First-principles data

With r2SCAN, we obtain for Ga10La2Ni (space group I4/mmm) an unscreened plasma frequency of 3.4 eV, a ⟨v_F²⟩^(1/2) of 0.63 ×10⁶ m/s, a logarithmic average phonon frequency ω_log of 12 meV, a coupling-weighted RMS phonon energy of 16 meV, an electron-phonon coupling constant λ times mean square phonon energy of 68 meV² and a λ-weighted median phonon energy of 12 meV.